| Crystal | Symmetry | Case | Functional | WF [eV] |
|---|---|---|---|---|
| Ba2PtAs2 | C2/m | (010) surface, 8.5 Å film | DFT (r2SCAN) | 2.82 |